HSE06 run on orthorhombic In3Al2P4Sb (space group Imm2), -1.6% strain applied along the [100] axis finished: longest distance from In to its first shell of neighbours = 2.745 Å, mean transverse strain = 0.416 %